Simulation summary

- amorphous Si37As33Se30: r2SCAN+rVV10 (remark: a learned potential made the glass) density ρ 3.72 g/cm³
- corundum-type Mg4Nb2O9: DFT (r2SCAN) density ρ 4.39 g/cm³, E_hull (compound itself excluded from the hull) -16 meV/atom, E_coh per atom 6.02 eV atom⁻¹
- amorphous Ti–W–Co (58 at.% Ti, 35 at.% W and 7 at.% Co): DFT (r2SCAN) (remark: a learned potential made the glass) density ρ 9.837 g/cm³, mean coordination number (MCN) 12.51, avg. bond length 2.857 Å, E_form 0.143 eV atom⁻¹
- Fe2Pd4CuAg (P4/mmm), 2 + 2 superlattice: DFT-PBEsol density ρ 10.70 g/cm³, mean nearest-neighbour (NN) spacing 2.621 Å, length of lattice vector a 2.751 Å, length of lattice vector c 29.07 Å, average distance between Cu and its 12 nearest neighbours 2.661 Å, average distance between Ag and its 12 nearest neighbours 2.808 Å
- amorphous Zn70Si16In14 oxide: r2SCAN+rVV10 (remark: a learned potential made the glass) density ρ 5.197 g/cm³, Young's modulus E 92.765 GPa, average coordination number of the cations 4.351, avg. bond length 1.963 Å, E_form -1.888 eV atom⁻¹
- amorphous Ta51Al26Ge23 oxide: r2SCAN+rVV10 (remark: a learned potential made the glass) density ρ 5.871 g/cm³, Young's modulus E 86.543 GPa, average coordination number of the cations 4.938, avg. bond length 1.873 Å, E_form -2.764 eV atom⁻¹
- La5Rh3Se2 (P-3m1): DFT (r2SCAN) density ρ 7.11 g/cm³, E_hull (compound itself excluded from the hull) 30 meV/atom, DOS at the Fermi level 0.42 per eV per atom
- Rb2Hg3Ti2S8 (P-1): DFT (r2SCAN) density ρ 4.461 g/cm³, mean nearest-neighbour (NN) spacing 2.456 Å, length of lattice vector a 6.555 Å, unit-cell parameter b 7.966 Å, length of lattice vector c 9.083 Å, average Ti-site bond length (4 nearest neighbors) 2.277 Å
- amorphous aluminum silicon oxide (Si/(Al+Si) = 0.26): r2SCAN+rVV10 (remark: a learned potential made the glass) density ρ 2.899 g/cm³, Young's modulus E 125.586 GPa, average coordination number of the cations 4.441, avg. bond length 1.771 Å, E_form -3.123 eV atom⁻¹
- Y3RhAl3Sn2 (P-62m, No. 189): DFT (r2SCAN) density ρ 5.828 g/cm³, mean nearest-neighbour (NN) spacing 2.794 Å, length of lattice vector a 7.221 Å, length of lattice vector c 4.341 Å, average Rh-site bond length (9 nearest neighbors) 2.744 Å
- BeHfTe (Cmcm, No. 63): optB86b-vdW density ρ 8.79 g/cm³, E_hull (compound itself excluded from the hull) -45 meV/atom, DOS at the Fermi level 0.23 per eV per atom
- Ti4CoAg3 (P4/mmm, No. 123): DFT (r2SCAN) density ρ 7.362 g/cm³, mean nearest-neighbour (NN) spacing 2.769 Å, length of lattice vector a 2.912 Å, length of lattice vector c 15.27 Å, average Ag-site bond length (14 nearest neighbors) 3.045 Å
- amorphous Ag–Ge–Te (25 at.% Ag, 9 at.% Ge and 66 at.% Te): r2SCAN+rVV10 (remark: a learned potential made the glass) density ρ 6.54 g/cm³
- amorphous Fe57Co30Ta13: DFT (r2SCAN) (remark: a learned potential made the glass) density ρ 9.732 g/cm³, mean coordination number (MCN) 12.705, avg. bond length 2.617 Å, E_form 0.084 eV atom⁻¹
- amorphous IGZO (Ga:In:Zn = 55:23:22): r2SCAN+rVV10 (remark: a learned potential made the glass) density ρ 5.71 g/cm³
- Pt2InS3 (P-3m1, No. 164): r2SCAN+rVV10 density ρ 8.78 g/cm³, E_hull (compound itself excluded from the hull) 83 meV/atom, E_coh per atom 4.52 eV atom⁻¹, DOS at the Fermi level 0.29 per eV per atom
- Sc2TlC (R-3m, No. 166): DFT (r2SCAN) density ρ 6.83 g/cm³, E_hull (compound itself excluded from the hull) -1 meV/atom, E_coh per atom 5.07 eV atom⁻¹, DOS at the Fermi level 0.26 per eV per atom
- PdPtSe2 (R3m, No. 160): rev-vdW-DF2 density ρ 9.69 g/cm³, DOS at the Fermi level 0.57 per eV per atom
- NiCu2GeP4 (P21, No. 4): r2SCAN+rVV10 density ρ 5.09 g/cm³, E_hull (compound itself excluded from the hull) 65 meV/atom, E_coh per atom 4.11 eV atom⁻¹, DOS at the Fermi level 0.30 per eV per atom
- amorphous Ge–Te–S (37 at.% Ge, 25 at.% Te and 38 at.% S): r2SCAN+rVV10 (remark: a learned potential made the glass) density ρ 4.087 g/cm³, Young's modulus E 23.877 GPa, mean coordination number (MCN) 2.747, avg. bond length 2.412 Å, E_form -0.136 eV atom⁻¹
- amorphous Al80Mg14Ta6 oxide: r2SCAN+rVV10 (remark: a learned potential made the glass) density ρ 3.58 g/cm³
- Pd6SnSi2 (P-6): DFT (r2SCAN) density ρ 9.93 g/cm³, E_hull (compound itself excluded from the hull) 1 meV/atom, E_coh per atom 4.78 eV atom⁻¹, DOS at the Fermi level 0.20 per eV per atom
- amorphous Ni–Ti–Ta–N (68 at.% Ni, 12 at.% Ti, 11 at.% Ta and 9 at.% N): DFT (r2SCAN) (remark: a learned potential made the glass) density ρ 9.518 g/cm³, E_form -0.265 eV atom⁻¹
- MnPd2As (Fm-3m, No. 225): DFT (r2SCAN) density ρ 9.30 g/cm³, E_hull (compound itself excluded from the hull) 105 meV/atom, E_coh per atom 3.93 eV atom⁻¹, DOS at the Fermi level 0.39 per eV per atom
- K3SmSb2 (Ibam, No. 72): r2SCAN+rVV10 density ρ 3.35 g/cm³, E_hull (compound itself excluded from the hull) 53 meV/atom
- amorphous hafnium strontium oxide (Sr/(Hf+Sr) = 0.26): r2SCAN+rVV10 (remark: a learned potential made the glass) density ρ 8.077 g/cm³, Young's modulus E 116.540 GPa, average coordination number of the cations 6.388, avg. bond length 2.234 Å, E_form -3.652 eV atom⁻¹
- Zr3MnCo2O (Fd-3m): DFT (r2SCAN) density ρ 7.50 g/cm³, E_hull (compound itself excluded from the hull) 46 meV/atom, E_coh per atom 5.64 eV atom⁻¹, DOS at the Fermi level 0.56 per eV per atom
- amorphous tantalum titanium niobium oxide (Ti/(Ta+Ti+Nb) = 0.37, Nb/(Ta+Ti+Nb) = 0.07): r2SCAN+rVV10 (remark: a learned potential made the glass) density ρ 6.20 g/cm³
- Ag3F5 (C2/m, No. 12): DFT (r2SCAN) density ρ 5.84 g/cm³, E_hull (compound itself excluded from the hull) 17 meV/atom, E_coh per atom 2.88 eV atom⁻¹, DOS at the Fermi level 0.28 per eV per atom
- HfVIr (Cmcm): DFT (r2SCAN) density ρ 14.46 g/cm³, E_hull (compound itself excluded from the hull) -8 meV/atom, E_coh per atom 6.85 eV atom⁻¹, DOS at the Fermi level 0.67 per eV per atom
- CaWO4 (I41/a, No. 88): DFT (r2SCAN) density ρ 6.13 g/cm³, E_hull (compound itself excluded from the hull) -135 meV/atom, E_coh per atom 6.44 eV atom⁻¹; vs measured: density 6.06 g/cm³
- Rb2Zr2S3 (R-3m): rev-vdW-DF2 density ρ 4.00 g/cm³, E_hull (compound itself excluded from the hull) 141 meV/atom, DOS at the Fermi level 0.36 per eV per atom